Computed values

1. orthorhombic Ca2BiF (Cmcm): r²SCAN formation energy per atom -2.26 eV atom⁻¹
2. monoclinic Y4Ni3C5 (C2/m): r²SCAN formation energy per atom -0.42 eV atom⁻¹
3. rhombohedral MgMn2GeO6 (R3): OFR2 (remark: doubtful: it includes the strain energy of another functional's geometry) formation energy per atom -2.01 eV atom⁻¹
4. trigonal Lu3SeS2 (P-3m1): HSE formation energy per atom -1.90 eV atom⁻¹
5. HgAl2Te2Se2 (P1): PET-OMAD-S (machine-learned potential) formation energy per atom -0.49 eV atom⁻¹
6. tetragonal V7Pt (I4/mmm): r²SCAN formation energy per atom -0.27 eV atom⁻¹
7. ZrSn2S6 (P-31c): LDA (remark: doubtful: it includes the strain energy of another functional's geometry) formation energy per atom -0.82 eV atom⁻¹
8. tetragonal Co2TiSi2 (I4/mmm): HSE formation energy per atom -0.46 eV atom⁻¹
9. PtCoO2 (R-3m): RPA@r2SCAN formation energy per atom -0.92 eV atom⁻¹
10. hexagonal Y7Pd3 (P63mc): r²SCAN formation energy per atom -0.56 eV atom⁻¹
11. Pd6S (P-31c): r²SCAN formation energy per atom -0.15 eV atom⁻¹
12. Cr3AsN (I4/mcm): r²SCAN formation energy per atom -0.37 eV atom⁻¹
13. tetragonal Ca3Sn2N2 (I4/mmm): r²SCAN formation energy per atom -0.81 eV atom⁻¹
14. SrLi2GeS2Se2 (C2): GGA-PBEsol formation energy per atom -1.21 eV atom⁻¹
15. tetragonal KMg2GaO4 (I-42m): optPBE-vdW formation energy per atom -2.35 eV atom⁻¹
16. monoclinic RbAgHfTe3 (P21/m): r2SCAN+rVV10 formation energy per atom -0.91 eV atom⁻¹